{"formula": "NaCl-type samarium monosulfide", "case": "4f electrons treated as valence", "xc": "HSEsol", "spin moment at the Sm site [Bohr magnetons]": 5.83}